DFT results

DFT (r2SCAN) run on La₂Rh₄Ga₃ (space group Cmce) finished: reflectance at 450 nm = 52 %, reflectance at 550 nm = 53 %, reflectance at 633 nm = 53 %, reflectance at 650 nm = 53 %
DFT (r2SCAN) run on Pd₃Cu₄Au₂ (space group C2/m) finished: reflectance at 450 nm = 55 %, reflectance at 550 nm = 60 %, reflectance at 633 nm = 64 %, reflectance at 650 nm = 64 %
DFT (r2SCAN) run on ZnSc₆Se₅ (space group C2/m) finished: reflectance at 450 nm = 29 %, reflectance at 550 nm = 38 %, reflectance at 633 nm = 46 %, reflectance at 650 nm = 47 %
DFT (r2SCAN) run on Hf₆P₂N (space group C2/m) finished: reflectance at 450 nm = 50 %, reflectance at 550 nm = 50 %, reflectance at 633 nm = 50 %, reflectance at 650 nm = 49 %